Simulation summary

At the HSE06 level, calcite-type LuBO$_3$ shows an electron Fermi-surface complexity factor calculated with the HSE06 hybrid functional of 1, a m$_e$* (HSE06, lightest direction) of 0.46 m0, a HSE06 conduction-band effective mass in the heavy-mass direction of 0.50 m0, a HSE06 minimum direct CB1–CB2 splitting near the CBM of 1.32 eV, an assured n-type complexity factor calculated with the HSE06 hybrid functional of 1 and an assured m*$_{DOS}$,e (HSE06) of 0.48 m0.